Task: estimate the r²SCAN result for Ni2Ir [Pnma].
Answer: energy above hull (E$_{hull}$) 48 meV per atom, cohesive energy of the solid 5.44 eV atom⁻¹, DOS at the Fermi level 1.15 per eV per atom, bare Sommerfeld coefficient 8.16 mJ/(mol K²), density 14.3 g/cm3 and formation energy E$_f$ calculated with spin–orbit coupling (SOC) 0.024 eV atom⁻¹

Q: What does r²SCAN give for V$_3$Fe [#223]?
A: The vib. entropy (50 K) is 3.2 J/(mol K), the vib. entropy (100 K) is 21.2 J/(mol K), the vib. entropy (200 K) is 65.6 J/(mol K), the vib. entropy (298 K) is 99.6 J/(mol K), the vib. entropy (600 K) is 165.6 J/(mol K) and the vib. entropy (1000 K) is 216.0 J/(mol K).

Task: estimate the r2SCAN, harmonic, at constant volume result for RbZn4P3 [P4/mmm].
Answer: harmonic heat capacity at 298 K by r2SCAN 186.4 J/(mol K)

Q: What does r²SCAN give for Ca$_3$Rh$_2$Sn$_7$ [#65]?
A: The energy above hull (E$_{hull}$) is 64 meV per atom, the cohesive energy of the solid is 3.87 eV atom⁻¹, the DOS at the Fermi level is 0.47 per eV per atom, the bare Sommerfeld coefficient is 13.4 mJ/(mol K²), the density is 6.37 g/cm3 and the formation energy E$_f$ calculated with spin–orbit coupling (SOC) is -0.544 eV atom⁻¹.

Task: estimate the PBEsol+DMFT result for Zr3TiCo4Ge4 [Pm] (+2.4% uniaxial strain along [100], other dimensions held).
Answer: γ$_{el}$ 26.93 mJ/(mol K²)

Task: estimate the PBEsol+DMFT result for Ca$_2$Ti$_2$As$_2$OCl$_2$ [#139] (-0.75% isotropic strain within the (001) plane).
Answer: γ$_{el}$ 13.167 mJ/(mol K²)

Task: estimate the r²SCAN result for Zr$_2$Co$_2$Sn [#65].
Answer: energy above hull (E$_{hull}$) 48 meV per atom, cohesive energy of the solid 5.19 eV atom⁻¹, DOS at the Fermi level 0.65 per eV per atom, bare Sommerfeld coefficient 7.65 mJ/(mol K²), density 7.87 g/cm3 and formation energy E$_f$ calculated with spin–orbit coupling (SOC) -0.373 eV atom⁻¹

Q: What does r2SCAN, quasi-harmonic to first order, at constant pressure, with the electrons' part, if any give for LiTb$_4$Ga$_6$Al$_6$ [#229]?
A: The C$_p$(300 K) from r2SCAN is 408 J/(mol K).

Task: estimate the r2SCAN+rVV10 result for Th4PSe2S [P2/m].
Answer: energy above hull (E$_{hull}$) 0.0 meV per atom, cohesive energy of the solid 6.54 eV atom⁻¹, DOS at the Fermi level 0.57 per eV per atom, bare Sommerfeld coefficient 10.80 mJ/(mol K²), density 9.51 g/cm3 and formation energy E$_f$ calculated with spin–orbit coupling (SOC) -1.847 eV atom⁻¹

Q: What does r²SCAN give for In$_3$Ga$_3$Sn$_8$ [#71]?
A: The energy above hull (E$_{hull}$) is 135 meV per atom, the cohesive energy of the solid is 2.85 eV atom⁻¹, the DOS at the Fermi level is 0.49 per eV per atom, the bare Sommerfeld coefficient is 16.2 mJ/(mol K²), the density is 6.82 g/cm3 and the formation energy E$_f$ calculated with spin–orbit coupling (SOC) is 0.137 eV atom⁻¹.

Q: What does r²SCAN give for Ba$_3$Ru(CN)$_3$ [#176]?
A: The energy above hull (E$_{hull}$) is 0.0 meV per atom, the cohesive energy of the solid is 5.66 eV atom⁻¹, the DOS at the Fermi level is 0.21 per eV per atom, the bare Sommerfeld coefficient is 4.9 mJ/(mol K²) and the density is 4.55 g/cm3.

Task: estimate the r²SCAN result for Ti6ZnAs2 [P-62m].
Answer: energy above hull (E$_{hull}$) 39 meV per atom, cohesive energy of the solid 4.58 eV atom⁻¹, DOS at the Fermi level 0.71 per eV per atom, bare Sommerfeld coefficient 15.12 mJ/(mol K²) and density 5.78 g/cm3

Q: What does r2SCAN+rVV10 give for CuIn5Se8 [F-43m]?
A: The heat capacity at constant volume (50 K) is 140 J/(mol K), the heat capacity at constant volume (100 K) is 258 J/(mol K), the heat capacity at constant volume (200 K) is 321 J/(mol K), the heat capacity at constant volume (298 K) is 336 J/(mol K), the heat capacity at constant volume (600 K) is 346 J/(mol K) and the heat capacity at constant volume (1000 K) is 349 J/(mol K).

Q: What does r²SCAN give for Au4Al with In on 1 of 4 Al sites?
A: The ΔV/V on formation from the elements is -1.89 %, the enthalpy of formation from the elements is -0.175 eV/atom and the formation energy relative to competing phases is 0.012 eV/atom.

Q: What does PBEsol+DMFT give for Y$_2$CoNi$_3$Si$_4$ [#115] (+0.5% isotropic strain within the (100) plane)?
A: The γ$_{el}$ is 21.65 mJ/(mol K²).

Task: estimate the r²SCAN result for Ti$_2$Ta$_3$W [#2].
Answer: energy above hull (E$_{hull}$) 35 meV per atom, cohesive energy of the solid 6.87 eV atom⁻¹, DOS at the Fermi level 1.15 per eV per atom, bare Sommerfeld coefficient 16.20 mJ/(mol K²), density 13.15 g/cm3 and formation energy E$_f$ calculated with spin–orbit coupling (SOC) -0.004 eV atom⁻¹

Task: estimate the PBEsol+DMFT result for ScTiNi [#189].
Answer: γ$_{el}$ 5.022 mJ/(mol K²)

Task: estimate the r²SCAN result for Ca$_3$YCo$_8$P$_8$ [#123].
Answer: energy above hull (E$_{hull}$) 1 meV per atom, cohesive energy of the solid 4.66 eV atom⁻¹, DOS at the Fermi level 0.41 per eV per atom, bare Sommerfeld coefficient 19.2 mJ/(mol K²) and density 5.53 g/cm3

Q: What does PBEsol+DMFT give for HfTiAsSb [#186]?
A: The γ$_{el}$ is 8.196 mJ/(mol K²).

Task: estimate the r2SCAN+rVV10 result for silicon aluminum barium oxynitride glass (Si$_{0.82}$Al$_{0.1}$Ba$_{0.08}$O$_{0.431}$N$_{0.959}$) (remark: a learned potential made the glass).
Answer: S$_{vib}$(300 K) 1.48 k_B per atom and zero-point energy per atom 104 meV per atom

Task: estimate the r²SCAN result for ScRuGe [#62].
Answer: energy above hull (E$_{hull}$) 77 meV per atom, cohesive energy of the solid 5.51 eV atom⁻¹, DOS at the Fermi level 0.86 per eV per atom, bare Sommerfeld coefficient 6.09 mJ/(mol K²) and density 7.23 g/cm3

Task: estimate the r²SCAN result for SrMg$_8$Ag$_4$ [#139].
Answer: energy above hull (E$_{hull}$) 23 meV per atom, cohesive energy of the solid 2.23 eV atom⁻¹, DOS at the Fermi level 0.48 per eV per atom, bare Sommerfeld coefficient 14.6 mJ/(mol K²) and density 4.23 g/cm3

Task: estimate the r²SCAN result for Mg2Pd2Bi [P4/mbm].
Answer: energy above hull (E$_{hull}$) 107 meV per atom, cohesive energy of the solid 3.26 eV atom⁻¹, DOS at the Fermi level 0.37 per eV per atom, bare Sommerfeld coefficient 4.30 mJ/(mol K²), density 8.31 g/cm3 and formation energy E$_f$ calculated with spin–orbit coupling (SOC) -0.453 eV atom⁻¹

Task: estimate the r²SCAN result for ZrVIr [#38].
Answer: energy above hull (E$_{hull}$) 77 meV per atom, cohesive energy of the solid 6.50 eV atom⁻¹, DOS at the Fermi level 0.59 per eV per atom, bare Sommerfeld coefficient 4.20 mJ/(mol K²), density 11.18 g/cm3 and formation energy E$_f$ calculated with spin–orbit coupling (SOC) -0.679 eV atom⁻¹